First-principles data

HSE06 run on SrLaMnSbO6 (space group Pc) finished: highest vibration at Γ, without the longitudinal shift, in HSE06 = 684 cm⁻¹, strength of the strongest infrared line in HSE06 = 857 km/mol per formula unit, strength per volume of all the infrared lines in HSE06 = 56.63 km/mol per Å³, share of the strongest infrared line in the strength of all, in HSE06 = 11 %